Simulation summary

Q: What does r²SCAN+U give for BaFeO₃ in I4/mcm?
A: The unit-cell volume (20 atoms) is 249.2 Å³.

Q: What does PET-OMat-S (machine-learned potential) give for Cu₂Se₃Zr in C2/m?
A: The unit cell volume (24 atoms) is 516.4 Å³.

Q: What does r2SCAN give for Ca₃O₄Zn in Pm?
A: The unit cell volume (Z = 1) is 122.6 Å³.

Q: What does r2SCAN give for B₂CoTa in Pnma?
A: The cell volume V (16 atoms) is 150.6 Å³.

Task: estimate the PBEsol result for Ge₃PbSe₂Sn₄Te₆ in Pm.
Answer: unit cell volume (Z = 1) 454.7 Å³

Q: What does PBE give for hexagonal close-packed palladium?
A: The volume of the unit cell (2 atoms) is 30.76 Å³.

Task: estimate the SevenNet-0 (machine-learned potential) result for LiO3 in Imm2 (remark: doubtful: it relaxed to a cell whose proportions differ from the given one's by over 8%).
Answer: unit cell volume (8 atoms) 85.24 Å³

Q: What does r2SCAN give for Ag₂AlZn₅ in Pbam?
A: The unit-cell volume is 242.3 Å³, the number of atoms in the cell is 16 and the volume per atom is 15.14 Å³.

Q: What does PET-OMat-S (machine-learned potential) give for Au₂CoInPd in P3m1 (remark: not the ground state)?
A: The unit cell volume (5 atoms) is 93.12 Å³ and the volume per atom is 18.62 Å³.

Q: What does PBEsol give for IrIn2BiO8 in Cmmm?
A: The unit cell volume (Z = 2) is 306.7 Å³.

Task: estimate the r2SCAN result for AlCuY₂ in P4/mmm.
Answer: cell volume (Z = 1) 89.00 Å³ and volume per atom 22.25 Å³

Q: What does PBEsol give for CoIr₄ in R3̄m?
A: The unit cell volume (hexagonal axes) is 201.6 Å³ and the number of atoms in the cell is 15.

Task: estimate the PBE+U result for skutterudite EuOs₄Sb₁₂.
Answer: unit-cell volume (Z = 2) 841.2 Å³

Task: estimate the MACE-MPA-0 (machine-learned potential) result for SrZnHf2O6 in P4/mmm.
Answer: unit cell volume (10 atoms) 138.6 Å³

Q: What does PBEsol give for In₆Ni in P4/mmm?
A: The unit cell volume (7 atoms) is 159.9 Å³ and the volume per atom is 22.84 Å³.

Task: estimate the HSE06 result for GeO2 in I4/m.
Answer: unit cell volume 732.2 Å³ and number of atoms in the cell 72